DFT results

[r²SCAN] In2Ni4La2Ca (No. 12): width of hyperbolic range = 0.00 eV, mean interband ε2 from 800 to 2500 nm = 37
[a dielectric-dependent hybrid with spin–orbit coupling] LaAlxSc1−xO3 (x = 0.75)/YInO3, coherently strained to (001)-oriented SrTiO3 (remark: this method failed a lab check: barrier for electrons): electron barrier from the first layer into the second = -1.038 eV
[r²SCAN] NiHo2As2 (No. 194): colour CIELAB (L*) = 70, colour CIELAB (a*) = -1, colour CIELAB (b*) = 3, colour CIELAB (C*) = 3
[WC] FeReB2 (No. 38), in the MnFeB2 lattice: net moment = 0.30 μB/atom
[r²SCAN] Hf3Pt5 (P4/mmm): resistivity times mean free path along worst axis = 23.3 ×10⁻¹⁶ Ω m²
[r²SCAN] ordered CdS0.6Te0.4 (No. 160): density = 5.220 g/cm³, mean distance to the nearest neighbour = 2.619 Å, lattice constant a = 4.344 Å, lattice constant c = 53.35 Å, mean distance from the Cd site to its 4 nearest neighbours = 2.669 Å
[r2SCAN+rVV10] CdLiSI (No. 160): nearest neighbours (Li–S) = 2.36 Å, nearest neighbours (Cd–S) = 2.53 Å, nearest neighbours (Li–I) = 2.71 Å
[r2SCAN+U] NaLi2CrF6 (R3): net moment = 0.30 μB/atom
[r2SCAN+U] VTiO4 (No. 12), (010)-oriented surface, top layer VTiO4, then VTiO4: outer atoms move out from slab middle (Ti) = -0.10 Å, outer atoms move out from slab middle (V) = -0.09 Å
[r²SCAN] CuAl3P2Se2 (P-4m2): bulk over shear modulus = 2.06, longitudinal sound speed = 6.10 km/s, transverse sound speed = 3.31 km/s, mean sound speed = 3.69 km/s, Debye temperature = 398 K, minimum lattice thermal conductivity = 0.93 W/(m K)
[r2SCAN+rVV10 with HSE06 band edges] C(110) [Fd-3m]/ZrO2(101) [P42/nmc], lattice match 2: valence offset (film less substrate) = 1.83 eV, conduction offset (film less substrate) = 1.45 eV
[GGA-PBEsol] SnSi3C2Ge2 (No. 5), Vac_Si[0] (site 2 of 2), 32-atom host supercell, chemical potentials taken from the elemental phases: defect formation energy = 3.00 eV